Computed values

At the r2SCAN+rVV10 level, ordered CdTe0.8S0.2 (R3m, no. 160) (at a temperature of 300 K) shows a lattice thermal conductivity (a) of 3.2 W/(m K), a lattice thermal conductivity (b) of 3.2 W/(m K) and a lattice thermal conductivity (c) of 2.9 W/(m K).